With HSE06, we obtain for the (010) surface of Ba12FeSi3S20 (Pm) (ending in 2 Ba over S, from the bulk band edges) a conduction band minimum below the vacuum level of 2.91 eV.
Calculations on the (001) surface of Sr2SmSbO6 (P21/c) (ending in 2 O over SmSb, from the bulk band edges) with r2SCAN (remark: 4f levels left out) yield a conduction band minimum below the vacuum level of 1.13 eV.
With mTASK, we obtain for the (0 1 0) facet of PtNa2S2 (Immm) (9.9-Å-thick slab) a conduction band minimum below the vacuum level of 4.18 eV.
Calculations on the (1 0 1) facet of AlInAg2Se4 (I-4) (terminated by Se over Al, Se and In, from the bulk band edges) with r²SCAN+rVV10 yield a conduction band minimum below the vacuum level of 4.89 eV.
With HSE06, we obtain for the (0 1 0) facet of Cs3NaPt2(CN)8·3H2O (C2/c) (terminated by Cs (out of CsH2) over Pt2C8N6, 2 N, 2 H (out of CsH2) and 4 H, from the bulk band edges) a conduction band minimum below the vacuum level of 3.27 eV.
With r2SCAN, we obtain for the (110) surface of rock-salt MgS (Fm-3m) (ending in half a plane of MgS over MgS, from the bulk band edges) a conduction band minimum below the vacuum level of 2.23 eV.
Calculations on the (11-20) facet of GaFeNd3Se7 (P63) (terminated by Nd over Nd and Se, from the bulk band edges) with HSE06 (remark: 4f levels left out) yield a conduction band minimum below the vacuum level of 2.18 eV.
Calculations on the (01-12) facet of huntite-type NdFe3B4O12 (terminated by half a layer of O over FeB, half a layer of O and O, from the bulk band edges) with HSE06 (remark: 4f levels left out) yield a conduction band minimum below the vacuum level of 3.74 eV.